- TaMo3 (space group P4/mmm, tetragonal): GGA-PBE (remark: doubtful) average DOS within approximately ±0.2 eV of the Fermi level 0.520 states/eV per atom